DFT results

When CuBaSeF [P4/nmm] is calculated with r²SCAN + spin-orbit coupling, the undoped Seebeck coefficient (900 K) is -498 μV/K.
We ran r²SCAN + spin-orbit coupling on SnAu2SrSe4 [I222] (remark: The undoped crystal's own electrons and holes change the coefficient by 10 μV/K or more up to 10¹⁸ per cm³ at 900 K, and the second set's often at heavier doping and lower temperature too. Those values hang on the gap, and on giving electrons and holes the same relaxation time. r2SCAN usually makes a gap too narrow. HSE06 gives these bands a gap of 1.28 eV) and found that its undoped Seebeck coefficient (600 K) is -13 μV/K and its undoped Seebeck coefficient (900 K) is 111 μV/K.